cubic BiAg4Mg4Sb3 (space group P-43m) / PET-OMAD-S (machine-learned potential) / formation enthalpy: -0.22 eV atom⁻¹
orthorhombic PtRb2S2 (space group Immm) / r²SCAN / high-frequency dielectric constant: 4.98